Computed values

We ran DFT-r2SCAN on monoclinic BaCa2Ag2 [P21/m] and found that its unscreened free-electron (Drude) plasma energy is 2.85 eV, its smallest principal value of unscreened ħω_p is 2.25 eV, its lowest plasmon energy ħω_pl is 4.73 eV, its spectral width of the transmission window above the plasmon is 0.00 eV, its Q_LSP (−ε′/ε″) at 633 nm is 1.0 and its percentage of solar radiation absorbed by an opaque slab is 37 %.

When tetragonal NbWMo2 [P4/mmm] is calculated with DFT-r2SCAN, the unscreened free-electron (Drude) plasma energy is 7.66 eV, the lowest plasmon energy ħω_pl is 11.27 eV, the Q_LSP (−ε′/ε″) at 633 nm is 0.12, the percentage of solar radiation absorbed by an opaque slab is 35 %, the VLT (10 nm film) is 19 % and the spectral width of the hyperbolic regime is 0.00 eV.